First-principles data

- La2TaON3 in #71: r²SCAN unit-cell volume (14 atoms) 207.9 Å³
- CuCoNbO4 in #91: PBE+U cell volume V 358.7 Å³, number of atoms in the cell 28, volume per atom 12.81 Å³
- L12 Ni3Fe in #221: SCAN volume of the unit cell (Z = 1) 42.78 Å³
- Ti3Ru5B2 in P4/mbm: r²SCAN cell volume V 253.2 Å³, number of atoms in the cell 20
- AuCuIn4 in #123: r²SCAN cell volume (6 atoms) 133.1 Å³, volume per atom 22.18 Å³
- InGaTe2 in #23: r²SCAN unit cell volume 496.8 Å³, number of atoms in the cell 16
- Nb2Ni in #140: PBEsol cell volume V 182.9 Å³, number of atoms in the cell 12
- La7Pd3 in #186: r²SCAN conventional cell volume (Z = 2) 616.0 Å³, volume per atom 30.80 Å³
- Zr4VIrGa2 in #139: SevenNet-0 (machine-learned potential) cell volume V 297.5 Å³, number of formula units Z 2
- PbBiPO6 in #149: PBEsol unit cell volume (9 atoms) 122.3 Å³, volume per atom 13.59 Å³
- AcThBiSb in #160: r²SCAN+rVV10 unit cell volume (hexagonal axes) 430.3 Å³, number of atoms in the cell 12
- cubic CdMn7O12: r²SCAN unit cell volume 398.0 Å³, number of atoms in the cell 40
- VO in P4/nmm: PBEsol volume of the unit cell (4 atoms) 34.71 Å³, volume per atom 8.677 Å³
- ReC2 in #194: PET-OMAD-S (machine-learned potential) conventional cell volume (6 atoms) 55.12 Å³
- Pt2S2SeTe in #156: PBE+D3(BJ) conventional cell volume (6 atoms) 116.3 Å³
- Hg2Zn2Se3Te in #5: PET-MAD-S 1.6 (machine-learned potential) volume of the unit cell 437.2 Å³, number of formula units Z 2, volume per atom 27.33 Å³
- KGaPo2 in I4/mcm: PBEsol unit cell volume 530.6 Å³, number of atoms in the cell 16
- SnSi2O6 in C2/c: PBEsol unit cell volume 440.9 Å³, number of formula units Z 4, volume per atom 12.25 Å³
- Hf2Ti2S5Se3 in #6: HSE06+D3 unit cell volume 266.0 Å³, number of formula units Z 1
- MgIn2S4 in #82: r²SCAN unit cell volume (Z = 2) 358.4 Å³
- Y2Pd3AuGe4 in #115: r²SCAN unit-cell volume 186.6 Å³, number of atoms in the cell 10
- NaLi2TlI4 in Cmmm: r²SCAN unit-cell volume 548.3 Å³, number of atoms in the cell 16
- SrLi in #123: LDA unit cell volume (Z = 1) 69.16 Å³
- TlBO3 in #62: r²SCAN+rVV10 unit-cell volume (20 atoms) 214.6 Å³, volume per atom 10.73 Å³
- SrCa3Pt6Cu2 in R3m: PBEsol volume of the conventional unit cell (hexagonal axes) 647.8 Å³, number of formula units Z 3
- cubic TiH2: PBEsol unit cell volume 83.80 Å³, number of formula units Z 4
- 1T-Lu2CCl2 in P-3m1: r²SCAN+D3(BJ) unit-cell volume 101.1 Å³, number of formula units Z 1
- LiPOF4 in C2/c: HSE06 unit cell volume (28 atoms) 318.1 Å³, volume per atom 11.36 Å³
- NaAgLiSb in #186: r²SCAN+D3(BJ) cell volume V (Z = 2) 170.2 Å³, volume per atom 21.27 Å³
- AlTaSe4 in P-6m2: PBE+D3(BJ) volume of the conventional unit cell (12 atoms) 250.4 Å³
- Au2GePSb in #38: PBEsol conventional cell volume (Z = 4) 440.7 Å³
- C6Cl2N2S4 in P21/c: rVV10 cell volume (28 atoms) 461.8 Å³